- Cs2Te5 (space group C2/m): r²SCAN lowest zone-center optical phonon frequency (negative if imaginary) 32.63 cm-1, average κ_L at room temperature 0.519 W m-1 K-1, κ_l,avg (300 K, no isotope scattering) 0.521 W m-1 K-1
- NaEuIrH6 (space group F-43m, No. 216): r²SCAN H NQR frequency ν_NQR (highest line) 0.062 MHz
- LaAu2Zn4 (space group P42/mnm): r²SCAN N(E_F) with SOC 0.29 per eV per atom
- TaNiSn (space group F-43m): the RPA on formation and cohesion (on r2SCAN's orbitals) RPA cohesive energy 5.34 eV per atom
- amorphous Hf0.5Mg0.26Al0.24O0.648N0.648: r2SCAN+rVV10 (remark: a learned potential made the glass) ρ 7.08 g cm⁻³
- interface between Bi(0001) and ZrC(001) (rock salt structure): r2SCAN+rVV10 separation work 0.660 J m⁻², work of adhesion (limited to the metal's work of cohesion) 0.622 J m⁻², angle of contact 0 degrees, equilibrium interfacial distance d_0 2.89 Å
- Gd/Si(001): r2SCAN with HSE06 band edges (remark: 4f levels left out) n-type barrier height 0.0873 eV, p-type barrier height 1.03 eV [measured: Gd on Si: Schottky barrier for electrons 0.37 eV (n-type; contact is a silicide of the listed metal)]
- Fe3Ir (space group P4/mmm, No. 123): r²SCAN mean atomic volume 12.7 Å3/atom
- InAl4P5 (space group I-4): HSE E_form -0.66 eV per atom
- Dy3GaO6 (space group Cmc21): r²SCAN mass density 8.23 g cm⁻³, formation energy with respect to competing phases -3 meV per atom
- La2AgAuIn2Ga4 (space group C2): GGA-PBEsol average DOS within approximately ±0.2 eV of the Fermi level 0.301 states/eV per atom
- Fr4PuO5 (space group I4): r2SCAN+rVV10 convex hull distance ΔE_hull 11 meV per atom, mass density 8.10 g cm⁻³, energy of formation including the spin-orbit interaction -2.165 eV per atom
- FeAs4 (space group C2/c, No. 15): r²SCAN average Bader volume of Fe 11.4 Å3, average Bader volume of As 19.8 Å3
- LiFeGaF6 (space group P42nm): r2SCAN+U electric field gradient (EFG) V_zz at lithium nuclei -0.062 ×10²¹ V/m², EFG asymmetry (Li) 0.42, magnitude of the Li quadrupole coupling constant 0.060 MHz, Li NQR frequency ν_NQR (highest line) 0.031 MHz, electric field gradient (EFG) V_zz at iron nuclei 18.9 ×10²¹ V/m², EFG asymmetry (Fe) 0.17
- P-3m1 BaMg2Bi2(0001) on Immm CsO(010), fit 2: r2SCAN+rVV10 ideal work of separation (W_sep) 0.790 J m⁻², shortest interatomic distance across the interface 1.99 Å, interfacial dipole shift 2.26 eV
- CsNa2AuO2 (space group Pnnm, No. 58): r²SCAN E_form -1.18 eV per atom